Calculated properties

calcium gold silicide (Ca₃Au₂Si₃) (Cmcm, no. 63) by r2SCAN meta-GGA → plasma frequency ωp 3.09 eV, √⟨v_F²⟩ 4.96 ×10⁵ m/s, figure of merit ρ0λ 27.0 ×10⁻¹⁶ Ω m², minimum plasma energy ħω_p 1.49 eV, highest plasma frequency ωp in any direction 4.14 eV, product of bulk resistivity and mean free path (ρ0λ) along the optimal axis 17.0 ×10⁻¹⁶ Ω m²
Ba-Rh-Cu compound BaRh₃Cu₂ (P6/mmm, no. 191) by r2SCAN meta-GGA → plasma frequency ωp 3.40 eV, √⟨v_F²⟩ 3.62 ×10⁵ m/s, figure of merit ρ0λ 16.5 ×10⁻¹⁶ Ω m², minimum plasma energy ħω_p 2.74 eV, highest plasma frequency ωp in any direction 3.69 eV, product of bulk resistivity and mean free path (ρ0λ) along the optimal axis 14.5 ×10⁻¹⁶ Ω m²
SrCu12 (I4/mmm) by r2SCAN meta-GGA → plasma frequency ωp 5.24 eV, √⟨v_F²⟩ 6.96 ×10⁵ m/s, figure of merit ρ0λ 13.5 ×10⁻¹⁶ Ω m², minimum plasma energy ħω_p 4.56 eV, highest plasma frequency ωp in any direction 5.55 eV, product of bulk resistivity and mean free path (ρ0λ) along the optimal axis 12.4 ×10⁻¹⁶ Ω m²
La-Rh-Sn compound La₃Rh₂Sn₄ (C2/m, no. 12) by r2SCAN meta-GGA → plasma frequency ωp 2.51 eV, √⟨v_F²⟩ 3.26 ×10⁵ m/s, figure of merit ρ0λ 28.2 ×10⁻¹⁶ Ω m², minimum plasma energy ħω_p 1.79 eV, highest plasma frequency ωp in any direction 2.84 eV, product of bulk resistivity and mean free path (ρ0λ) along the optimal axis 21.6 ×10⁻¹⁶ Ω m²
Sr2NiZnGa2 (Ibam) by r2SCAN meta-GGA → plasma frequency ωp 3.08 eV, √⟨v_F²⟩ 3.63 ×10⁵ m/s, figure of merit ρ0λ 20.6 ×10⁻¹⁶ Ω m², minimum plasma energy ħω_p 2.13 eV, highest plasma frequency ωp in any direction 3.51 eV, product of bulk resistivity and mean free path (ρ0λ) along the optimal axis 16.0 ×10⁻¹⁶ Ω m²
La2AgAu3Sn4 (P-4m2) by r2SCAN meta-GGA → plasma frequency ωp 4.01 eV, √⟨v_F²⟩ 5.96 ×10⁵ m/s, figure of merit ρ0λ 19.7 ×10⁻¹⁶ Ω m², minimum plasma energy ħω_p 3.18 eV, highest plasma frequency ωp in any direction 4.37 eV, product of bulk resistivity and mean free path (ρ0λ) along the optimal axis 16.8 ×10⁻¹⁶ Ω m²
Ti-V-Mn compound TiVMn₂ (P4/mmm, no. 123) by r2SCAN meta-GGA → plasma frequency ωp 4.86 eV, √⟨v_F²⟩ 3.86 ×10⁵ m/s, figure of merit ρ0λ 9.38 ×10⁻¹⁶ Ω m², minimum plasma energy ħω_p 4.75 eV, highest plasma frequency ωp in any direction 5.06 eV, product of bulk resistivity and mean free path (ρ0λ) along the optimal axis 8.17 ×10⁻¹⁶ Ω m²
strontium platinum copper silicide (Sr₂Pt₃CuSi₄) (P4̄m2, no. 115) by r2SCAN meta-GGA → plasma frequency ωp 4.69 eV, √⟨v_F²⟩ 6.08 ×10⁵ m/s, figure of merit ρ0λ 14.2 ×10⁻¹⁶ Ω m², minimum plasma energy ħω_p 3.07 eV, highest plasma frequency ωp in any direction 5.31 eV, product of bulk resistivity and mean free path (ρ0λ) along the optimal axis 11.0 ×10⁻¹⁶ Ω m²
Ag₃RuO₃F₃ (R3, no. 146) by r2SCAN meta-GGA → plasma frequency ωp 0.82 eV, √⟨v_F²⟩ 0.99 ×10⁵ m/s, figure of merit ρ0λ 78.0 ×10⁻¹⁶ Ω m², minimum plasma energy ħω_p 0.66 eV, highest plasma frequency ωp in any direction 0.89 eV, product of bulk resistivity and mean free path (ρ0λ) along the optimal axis 68.7 ×10⁻¹⁶ Ω m²
Sc₆Ga₂CN (Fm3̄m, no. 225) by r2SCAN meta-GGA → plasma frequency ωp 2.36 eV, √⟨v_F²⟩ 3.20 ×10⁵ m/s, figure of merit ρ0λ 29.1 ×10⁻¹⁶ Ω m²
Nb-Mn-Al compound NbMn₂Al₅ (I4/mmm, no. 139) by r2SCAN meta-GGA → plasma frequency ωp 2.93 eV, √⟨v_F²⟩ 3.41 ×10⁵ m/s, figure of merit ρ0λ 21.7 ×10⁻¹⁶ Ω m², minimum plasma energy ħω_p 2.53 eV, highest plasma frequency ωp in any direction 3.12 eV, product of bulk resistivity and mean free path (ρ0λ) along the optimal axis 19.6 ×10⁻¹⁶ Ω m²
Li₂B₂₄C (P4̄n2, no. 118) by r2SCAN meta-GGA → plasma frequency ωp 2.45 eV, √⟨v_F²⟩ 3.07 ×10⁵ m/s, figure of merit ρ0λ 28.8 ×10⁻¹⁶ Ω m², minimum plasma energy ħω_p 1.69 eV, highest plasma frequency ωp in any direction 3.52 eV, product of bulk resistivity and mean free path (ρ0λ) along the optimal axis 15.7 ×10⁻¹⁶ Ω m²
Ba-Zn-Ga-Sn compound Ba₂Zn₃Ga₄Sn (P4̄m2, no. 115) by r2SCAN meta-GGA → plasma frequency ωp 4.46 eV, √⟨v_F²⟩ 6.59 ×10⁵ m/s, figure of merit ρ0λ 17.6 ×10⁻¹⁶ Ω m², minimum plasma energy ħω_p 2.80 eV, highest plasma frequency ωp in any direction 5.09 eV, product of bulk resistivity and mean free path (ρ0λ) along the optimal axis 13.9 ×10⁻¹⁶ Ω m²
ordered LaAg₂In₀.₅Ga₁.₅ (P4̄m2, no. 115) by r2SCAN meta-GGA → plasma frequency ωp 4.85 eV, √⟨v_F²⟩ 5.70 ×10⁵ m/s, figure of merit ρ0λ 13.2 ×10⁻¹⁶ Ω m², minimum plasma energy ħω_p 4.29 eV, highest plasma frequency ωp in any direction 5.10 eV, product of bulk resistivity and mean free path (ρ0λ) along the optimal axis 11.8 ×10⁻¹⁶ Ω m²
La-Ni-Pd-Zn compound LaNiPdZn (R3m, no. 160) by r2SCAN meta-GGA → plasma frequency ωp 4.14 eV, √⟨v_F²⟩ 4.95 ×10⁵ m/s, figure of merit ρ0λ 15.3 ×10⁻¹⁶ Ω m², minimum plasma energy ħω_p 3.09 eV, highest plasma frequency ωp in any direction 4.58 eV, product of bulk resistivity and mean free path (ρ0λ) along the optimal axis 13.0 ×10⁻¹⁶ Ω m²
Co-Ni compound Co₅Ni₃ (I4̄m2, no. 119) by r2SCAN meta-GGA → plasma frequency ωp 6.48 eV, √⟨v_F²⟩ 4.83 ×10⁵ m/s, figure of merit ρ0λ 8.09 ×10⁻¹⁶ Ω m², minimum plasma energy ħω_p 6.32 eV, highest plasma frequency ωp in any direction 6.56 eV, product of bulk resistivity and mean free path (ρ0λ) along the optimal axis 7.42 ×10⁻¹⁶ Ω m²
Ca-Rh-In compound CaRh₄In₆ (I4̄2m, no. 121) by r2SCAN meta-GGA → plasma frequency ωp 2.83 eV, √⟨v_F²⟩ 3.50 ×10⁵ m/s, figure of merit ρ0λ 23.3 ×10⁻¹⁶ Ω m², minimum plasma energy ħω_p 2.83 eV, highest plasma frequency ωp in any direction 2.85 eV, product of bulk resistivity and mean free path (ρ0λ) along the optimal axis 22.1 ×10⁻¹⁶ Ω m²
Zr₄CBi₂N (P3̄m1, no. 164) by r2SCAN meta-GGA → plasma frequency ωp 4.60 eV, √⟨v_F²⟩ 5.78 ×10⁵ m/s, figure of merit ρ0λ 14.4 ×10⁻¹⁶ Ω m², minimum plasma energy ħω_p 3.28 eV, highest plasma frequency ωp in any direction 5.13 eV, product of bulk resistivity and mean free path (ρ0λ) along the optimal axis 11.6 ×10⁻¹⁶ Ω m²
Ca-Zn-In compound CaZn₂In (Fm3̄m, no. 225) by r2SCAN meta-GGA → plasma frequency ωp 6.83 eV, √⟨v_F²⟩ 11.5 ×10⁵ m/s, figure of merit ρ0λ 12.2 ×10⁻¹⁶ Ω m²
scandium copper carbide (Sc₆CuC₄) (Cmcm, no. 63) by r2SCAN meta-GGA → plasma frequency ωp 1.91 eV, √⟨v_F²⟩ 2.74 ×10⁵ m/s, figure of merit ρ0λ 42.2 ×10⁻¹⁶ Ω m², minimum plasma energy ħω_p 0.86 eV, highest plasma frequency ωp in any direction 3.05 eV, product of bulk resistivity and mean free path (ρ0λ) along the optimal axis 18.0 ×10⁻¹⁶ Ω m²
La2Ni2SbP (P-6m2) by r2SCAN meta-GGA → plasma frequency ωp 2.75 eV, √⟨v_F²⟩ 3.81 ×10⁵ m/s, figure of merit ρ0λ 26.8 ×10⁻¹⁶ Ω m², minimum plasma energy ħω_p 1.58 eV, highest plasma frequency ωp in any direction 3.18 eV, product of bulk resistivity and mean free path (ρ0λ) along the optimal axis 21.1 ×10⁻¹⁶ Ω m²
holmium antimonide (Ho₂Sb₅) (P2₁/m, no. 11) by r2SCAN+rVV10 → plasma frequency ωp 1.88 eV, √⟨v_F²⟩ 3.76 ×10⁵ m/s, figure of merit ρ0λ 60.8 ×10⁻¹⁶ Ω m², minimum plasma energy ħω_p 0.94 eV, highest plasma frequency ωp in any direction 2.34 eV, product of bulk resistivity and mean free path (ρ0λ) along the optimal axis 43.4 ×10⁻¹⁶ Ω m²
Fe-Co-Ni compound Fe₁₄CoNi (Cmmm, no. 65) by r2SCAN meta-GGA → plasma frequency ωp 5.89 eV, √⟨v_F²⟩ 5.38 ×10⁵ m/s, figure of merit ρ0λ 10.2 ×10⁻¹⁶ Ω m², minimum plasma energy ħω_p 5.75 eV, highest plasma frequency ωp in any direction 5.97 eV, product of bulk resistivity and mean free path (ρ0λ) along the optimal axis 8.92 ×10⁻¹⁶ Ω m²
Y-Ni-Rh-Al compound Y₂NiRhAl₄ (Amm2, no. 38) by r2SCAN meta-GGA → plasma frequency ωp 3.76 eV, √⟨v_F²⟩ 4.15 ×10⁵ m/s, figure of merit ρ0λ 15.8 ×10⁻¹⁶ Ω m², minimum plasma energy ħω_p 2.96 eV, highest plasma frequency ωp in any direction 4.58 eV, product of bulk resistivity and mean free path (ρ0λ) along the optimal axis 11.4 ×10⁻¹⁶ Ω m²
barium gold antimonide (Ba₂Au₃Sb) (Fmmm, no. 69) by r2SCAN meta-GGA → plasma frequency ωp 2.79 eV, √⟨v_F²⟩ 5.14 ×10⁵ m/s, figure of merit ρ0λ 39.1 ×10⁻¹⁶ Ω m², minimum plasma energy ħω_p 1.05 eV, highest plasma frequency ωp in any direction 3.38 eV, product of bulk resistivity and mean free path (ρ0λ) along the optimal axis 26.6 ×10⁻¹⁶ Ω m²
ScB4 (P4/mbm) by r2SCAN meta-GGA → plasma frequency ωp 3.27 eV, √⟨v_F²⟩ 5.78 ×10⁵ m/s, figure of merit ρ0λ 28.0 ×10⁻¹⁶ Ω m², minimum plasma energy ħω_p 2.77 eV, highest plasma frequency ωp in any direction 4.08 eV, product of bulk resistivity and mean free path (ρ0λ) along the optimal axis 18.3 ×10⁻¹⁶ Ω m²
In4Sn4Bi (I4/mmm) by r2SCAN meta-GGA → plasma frequency ωp 7.60 eV, √⟨v_F²⟩ 11.6 ×10⁵ m/s, figure of merit ρ0λ 10.5 ×10⁻¹⁶ Ω m², minimum plasma energy ħω_p 7.53 eV, highest plasma frequency ωp in any direction 7.63 eV, product of bulk resistivity and mean free path (ρ0λ) along the optimal axis 10.2 ×10⁻¹⁶ Ω m²
Ca-Au-Ga compound CaAu₂Ga₆ (P4/mmm, no. 123) by r2SCAN meta-GGA → plasma frequency ωp 7.35 eV, √⟨v_F²⟩ 9.68 ×10⁵ m/s, figure of merit ρ0λ 9.81 ×10⁻¹⁶ Ω m², minimum plasma energy ħω_p 4.57 eV, highest plasma frequency ωp in any direction 8.40 eV, product of bulk resistivity and mean free path (ρ0λ) along the optimal axis 7.73 ×10⁻¹⁶ Ω m²
AgGa8Al6 (P-3) by r2SCAN meta-GGA → plasma frequency ωp 6.55 eV, √⟨v_F²⟩ 9.77 ×10⁵ m/s, figure of merit ρ0λ 11.9 ×10⁻¹⁶ Ω m², minimum plasma energy ħω_p 5.82 eV, highest plasma frequency ωp in any direction 7.81 eV, product of bulk resistivity and mean free path (ρ0λ) along the optimal axis 8.70 ×10⁻¹⁶ Ω m²
Ca-Ir-Pt-Ga compound Ca₂IrPt₃Ga₄ (P4̄m2, no. 115) by r2SCAN meta-GGA → plasma frequency ωp 4.24 eV, √⟨v_F²⟩ 6.09 ×10⁵ m/s, figure of merit ρ0λ 17.3 ×10⁻¹⁶ Ω m², minimum plasma energy ħω_p 3.64 eV, highest plasma frequency ωp in any direction 4.51 eV, product of bulk resistivity and mean free path (ρ0λ) along the optimal axis 15.0 ×10⁻¹⁶ Ω m²
Ca4Ge5Si2 (P2/m) by r2SCAN meta-GGA → plasma frequency ωp 3.41 eV, √⟨v_F²⟩ 5.10 ×10⁵ m/s, figure of merit ρ0λ 23.2 ×10⁻¹⁶ Ω m², minimum plasma energy ħω_p 3.03 eV, highest plasma frequency ωp in any direction 3.94 eV, product of bulk resistivity and mean free path (ρ0λ) along the optimal axis 18.9 ×10⁻¹⁶ Ω m²
Zr4GaC2Sb (P-6m2) by r2SCAN meta-GGA → plasma frequency ωp 4.11 eV, √⟨v_F²⟩ 5.46 ×10⁵ m/s, figure of merit ρ0λ 16.4 ×10⁻¹⁶ Ω m², minimum plasma energy ħω_p 2.37 eV, highest plasma frequency ωp in any direction 4.75 eV, product of bulk resistivity and mean free path (ρ0λ) along the optimal axis 12.6 ×10⁻¹⁶ Ω m²